DFT results

With r²SCAN, we obtain for Mg6PdIn2 (space group No. 189) a bulk modulus B of 50 GPa.
Calculations on La2YAlO6 (space group No. 36) with r2SCAN+rVV10 yield a bulk modulus B of 135 GPa.
Calculations on ordered Y2Ge0.5Si0.5S (space group No. 119) with r²SCAN yield a bulk modulus B of 79 GPa.
Calculations on FeHf2Si2 (space group No. 71) with SevenNet-0 (machine-learned potential) yield a bulk modulus B of 167 GPa.
Calculations on Sc6TeO12 (space group No. 148) with r²SCAN yield a bulk modulus B of 178 GPa.
Calculations on PrMnRhSi2 (space group No. 119) with r²SCAN yield a bulk modulus B of 125 GPa.
With GGA-PBEsol, we obtain for Mg4IrCuSn2 (space group No. 187) a bulk modulus B of 81 GPa.
Calculations on MnRuSe2 (space group No. 115) with r2SCAN+rVV10 yield a bulk modulus B of 37 GPa.
With r²SCAN, we obtain for V3Ni2Rh3 (space group Immm) a bulk modulus B of 232 GPa.
Calculations on Ba2Ag3Ga5 (space group No. 115) with r²SCAN yield a bulk modulus B of 55 GPa.
Calculations on LaCu2Si2 (space group No. 69) with GGA-PBEsol yield a bulk modulus B of 119 GPa.
With r2SCAN+rVV10, we obtain for C16H26N2O7 (space group No. 1) a bulk modulus B of 16 GPa.
With r²SCAN, we obtain for MgTi2Ir2CuAl2 (space group No. 115) a bulk modulus B of 175 GPa.
Calculations on Ba4Zn6F19 (space group I23) with r²SCAN yield a bulk modulus B of 64 GPa.
With r²SCAN, we obtain for MgTiCo2 (space group Fm-3m) a bulk modulus B of 115 GPa.
Calculations on V2(PO4)3 (space group No. 2) with r2SCAN+U yield a bulk modulus B of 62 GPa.